Simulation summary

Ni3Li in I4/mmm
functional: SevenNet-l3i5 (machine-learned potential)
ΔHf: 0.0 eV/atom